monoclinic Pt3NiGe2Si2 [Pm] by SevenNet-0 (machine-learned potential) -> unit cell volume 122.1 Å³, number of formula units Z 1, volume per atom 15.26 Å³
monoclinic HgTaOF4 [C2] by r2SCAN+rVV10 -> unit cell volume 401.5 Å³, number of atoms in the cell 28